Simulation summary

| crystal | space group | functional | result |
|---|---|---|---|
| Hg2Cd2ZnTe5 | C2 | r2SCAN meta-GGA | unit cell volume (20 atoms) 677.2 Å³ |
| PtGeS | Pca21 | r2SCAN meta-GGA | unit-cell volume 205.3 Å³; number of atoms in the cell 12 |
| Sc2Ru4GaIn | P4/mmm | DFT (PBEsol) | volume of the conventional unit cell 122.7 Å³; number of formula units Z 1 |
| Ti2Pt2PbSi | R3m | vdW-DF-cx | unit-cell volume (hexagonal axes, 18 atoms) 338.9 Å³ |
| NaCdF3 | Pm-3m | HSE06 hybrid DFT | cell volume 84.71 Å³; number of atoms in the cell 5 |
| V3C2 | R-3c | DFT (PBEsol) | cell volume V (hexagonal axes) 299.6 Å³; number of atoms in the cell 30; volume per atom 9.985 Å³ |
| TiSn(BO3)2 | R-3 | r2SCAN meta-GGA | cell volume (hexagonal axes) 333.9 Å³; number of formula units Z 3; volume per atom 11.13 Å³ |
| LaRhAl4 | Pmma | r2SCAN meta-GGA | volume of the unit cell 229.4 Å³; number of formula units Z 2 |
| Rh2Cu3Al5 | Cm | DFT (PBE) | unit cell volume 290.2 Å³; number of atoms in the cell 20 |
| Cu32MgCd15O64 | I-4 | r2SCAN+U | cell volume V (224 atoms) 2374 Å³ |
| Sr2PtZnN | P4/mmm | DFT (PBEsol) | unit-cell volume (5 atoms) 109.5 Å³ |
| PbBPF10 | P-62m | DFT (PBE) | unit cell volume 556.4 Å³; number of atoms in the cell 39 |
| Ca2ScC3 | Immm | DFT-LDA | volume of the unit cell 185.8 Å³; number of formula units Z 2 |
| Pb3SSe2 | P-3m1 | MACE-MPA-0 (machine-learned potential) | unit cell volume (6 atoms) 175.4 Å³ |
| Sc2TaIr9 | P4/mmm | r2SCAN meta-GGA | volume of the unit cell 179.6 Å³; number of atoms in the cell 12 |
| RuCu3Al3 | R3m | DFT (PBEsol) | unit cell volume (hexagonal axes) 278.6 Å³; number of atoms in the cell 21 |
| TiSi7C8 | P3m1 | DFT-LDA | conventional cell volume (16 atoms) 168.0 Å³ |
| Pt5Si2 | I4/mcm | r2SCAN meta-GGA | conventional cell volume (Z = 4) 412.4 Å³ |
| ordered Cd0.5Zn0.5Se | P3m1 | DFT-LDA | unit cell volume (4 atoms) 96.67 Å³ |
| Fe3Ir13 | Im-3m | r2SCAN meta-GGA | cell volume V (32 atoms) 445.1 Å³ |
| Mg3HgZn2Te6 | P3m1 | PET-OMat-S+D3(BJ) (machine-learned potential) | conventional cell volume 380.9 Å³; number of formula units Z 1 |
| rock-salt MgO | - | PET-OMAD-S (machine-learned potential) | unit cell volume (Z = 4) 75.07 Å³ |
| CoCu2Al | C2/m | DFT (PBEsol) | unit cell volume 92.53 Å³; number of atoms in the cell 8 |
| CuZnAsSe4 | I-4 | r2SCAN+rVV10 | cell volume (14 atoms) 316.7 Å³ |
| Hf4GaGeC2 | P-6m2 | r2SCAN meta-GGA | cell volume 127.6 Å³; number of atoms in the cell 8 |
| Pb2V2O5(SeO3)2 | P-1 | r2SCAN+rVV10 | cell volume V 468.2 Å³; number of formula units Z 2 |
| Cd2Ta2O7 | Fd-3m | r2SCAN meta-GGA | cell volume V 1122 Å³; number of atoms in the cell 88 |
| LiAlO2 | P63/mmc | rigid-ion Morse (force field) | unit cell volume (8 atoms) 79.59 Å³; volume per atom 9.949 Å³ |
| CaC2-type LuC2 | I4/mmm | r2SCAN0 | unit cell volume 76.74 Å³; number of atoms in the cell 6 |
| Ba2La2O5 | Cmce | HSE06 hybrid DFT | unit cell volume (Z = 4) 622.1 Å³; volume per atom 17.28 Å³ |
| SrCaPt3Zn | R3m | r2SCAN meta-GGA | unit cell volume (hexagonal axes) 344.0 Å³; number of formula units Z 3; volume per atom 19.11 Å³ |
| YSCl | R-3m | r2SCAN meta-GGA | unit cell volume (hexagonal axes, 18 atoms) 430.7 Å³; volume per atom 23.93 Å³ |